DFT results

RbCuO (I4/mmm), electrons
functional: r²SCAN with spin–orbit coupling
max. power factor/τ (T = 300 K): 5.4 ×10¹⁰ W/(m K² s)
max. power factor/τ (T = 600 K): 16 ×10¹⁰ W/(m K² s)
max. power factor/τ (T = 900 K): 26 ×10¹⁰ W/(m K² s)

ordered In0.25Al0.75As (#215), electrons as charge carriers
functional: HSE06 with spin–orbit coupling
max. power factor/τ (T = 300 K): 10 ×10¹⁰ W/(m K² s)
max. power factor/τ (T = 600 K): 40 ×10¹⁰ W/(m K² s)
max. power factor/τ (T = 900 K): 86 ×10¹⁰ W/(m K² s)

In1 Mg2 O6 Ta1 (#146), electrons as charge carriers
functional: r²SCAN with spin–orbit coupling
max. power factor/τ (T = 300 K): 13 ×10¹⁰ W/(m K² s)
max. power factor/τ (T = 600 K): 29 ×10¹⁰ W/(m K² s)
max. power factor/τ (T = 900 K): 37 ×10¹⁰ W/(m K² s)

Nb1 S4 Tl3 (#217), electrons as charge carriers
functional: r²SCAN with spin–orbit coupling
max. power factor/τ (T = 300 K): 7.4 ×10¹⁰ W/(m K² s)
max. power factor/τ (T = 600 K): 20 ×10¹⁰ W/(m K² s)
max. power factor/τ (T = 900 K): 33 ×10¹⁰ W/(m K² s)

InP4N7 (Pmn21), holes
functional: HSE06 with spin–orbit coupling
max. power factor/τ (T = 300 K): 13 ×10¹⁰ W/(m K² s)
max. power factor/τ (T = 600 K): 27 ×10¹⁰ W/(m K² s)
max. power factor/τ (T = 900 K): 34 ×10¹⁰ W/(m K² s)

Ba2TaO3N (Cmcm), electrons
functional: HSE06 with spin–orbit coupling
max. power factor/τ (T = 300 K): 8.9 ×10¹⁰ W/(m K² s)
max. power factor/τ (T = 600 K): 17 ×10¹⁰ W/(m K² s)
max. power factor/τ (T = 900 K): 25 ×10¹⁰ W/(m K² s)

Ga1 Te1 (#160), electrons as charge carriers
functional: r²SCAN with spin–orbit coupling
remark: The undoped crystal's own electrons and holes change the coefficient by 10 μV/K or more up to 10¹⁸ per cm³ at 600 K and up to 10¹⁹ at 900 K, and the second set's often at heavier doping and lower temperature too. Those values hang on the gap, and on giving electrons and holes the same relaxation time. r2SCAN usually makes a gap too narrow. HSE06 gives these bands a gap of 0.87 eV
maximum power factor per unit relaxation time (PF/τ) for Seebeck magnitudes ≥ 100 μV/K at 900 K: 44 ×10¹⁰ W/(m K² s)

Bi3 In1 O6 (#148), hole transport
functional: HSE06 with spin–orbit coupling
max. power factor/τ (T = 300 K): 12 ×10¹⁰ W/(m K² s)
max. power factor/τ (T = 600 K): 14 ×10¹⁰ W/(m K² s)
max. power factor/τ (T = 900 K): 15 ×10¹⁰ W/(m K² s)

Sn3O4 (P21/c), holes
functional: r²SCAN with spin–orbit coupling
max. power factor/τ (T = 300 K): 20 ×10¹⁰ W/(m K² s)
max. power factor/τ (T = 600 K): 41 ×10¹⁰ W/(m K² s)
max. power factor/τ (T = 900 K): 55 ×10¹⁰ W/(m K² s)

Ag2 Se1 Sn1 Te2 (#36), electrons as charge carriers
functional: HSE06 with spin–orbit coupling
maximum power factor per unit relaxation time (PF/τ) for Seebeck magnitudes ≥ 100 μV/K at room temperature: 1.0 ×10¹⁰ W/(m K² s)
maximum power factor per unit relaxation time (PF/τ) for Seebeck magnitudes ≥ 100 μV/K at 600 K: 2.9 ×10¹⁰ W/(m K² s)
maximum power factor per unit relaxation time (PF/τ) for Seebeck magnitudes ≥ 100 μV/K at 900 K: 12 ×10¹⁰ W/(m K² s)

Ag1 B1 Hg2 Se4 (#82), hole transport
functional: HSE06 with spin–orbit coupling
max. power factor/τ (T = 300 K): 20 ×10¹⁰ W/(m K² s)
max. power factor/τ (T = 600 K): 49 ×10¹⁰ W/(m K² s)
max. power factor/τ (T = 900 K): 67 ×10¹⁰ W/(m K² s)

monticellite (CaMgSiO4), hole transport
functional: r²SCAN with spin–orbit coupling
max. power factor/τ (T = 300 K): 14 ×10¹⁰ W/(m K² s)
max. power factor/τ (T = 600 K): 23 ×10¹⁰ W/(m K² s)
max. power factor/τ (T = 900 K): 25 ×10¹⁰ W/(m K² s)

Hf1 La2 N2 S2 (#139), electrons as charge carriers
functional: r²SCAN with spin–orbit coupling
remark: The undoped crystal's own electrons and holes change the coefficient by 10 μV/K or more up to 10¹⁸ per cm³ at 900 K, and the second set's often at heavier doping and lower temperature too. Those values hang on the gap, and on giving electrons and holes the same relaxation time. r2SCAN usually makes a gap too narrow. HSE06 gives these bands a gap of 1.62 eV
maximum power factor per unit relaxation time (PF/τ) for Seebeck magnitudes ≥ 100 μV/K at 600 K: 21 ×10¹⁰ W/(m K² s)

double perovskite Ca2ScTaO6, electrons as charge carriers
functional: HSE06 with spin–orbit coupling
maximum power factor per unit relaxation time (PF/τ) for Seebeck magnitudes ≥ 100 μV/K at room temperature: 10 ×10¹⁰ W/(m K² s)

Ba1 Ga4 O7 (#176), electrons as charge carriers
functional: HSE06 with spin–orbit coupling
max. power factor/τ (T = 300 K): 2.3 ×10¹⁰ W/(m K² s)
max. power factor/τ (T = 900 K): 12 ×10¹⁰ W/(m K² s)

Ca1 Se6 Sr5 (#12), electrons as charge carriers
functional: r²SCAN with spin–orbit coupling
max. power factor/τ (T = 300 K): 10 ×10¹⁰ W/(m K² s)
max. power factor/τ (T = 600 K): 28 ×10¹⁰ W/(m K² s)
max. power factor/τ (T = 900 K): 48 ×10¹⁰ W/(m K² s)